ZnGa2SnAs4 (No. 121) by r²SCAN+rVV10 => unit cell volume 379.4 Å³, number of formula units Z 2, volume per atom 23.71 Å³
Ca7Sb3O2 (No. 139) by HSE06 => unit cell volume 585.1 Å³, number of formula units Z 2, volume per atom 24.38 Å³
Y5Bi2Te4 (R-3m) by r²SCAN+rVV10 => unit cell volume (hexagonal axes, 33 atoms) 1068 Å³
LaGa2 (No. 141) by TPSS => unit cell volume (Z = 4) 281.8 Å³
α-alumina (No. 167) by PET-OMat-S (machine-learned potential) => unit cell volume (hexagonal axes) 262.6 Å³, number of atoms in the cell 30
AgAs2 (No. 58) by PBE => unit cell volume (Z = 2) 138.4 Å³
Ti5In (Cmmm) by PET-MAD-S 1.6 (machine-learned potential) => unit cell volume 214.4 Å³, number of atoms in the cell 12
La5Y3O12 (No. 6) by HSE06 => unit cell volume (60 atoms) 940.2 Å³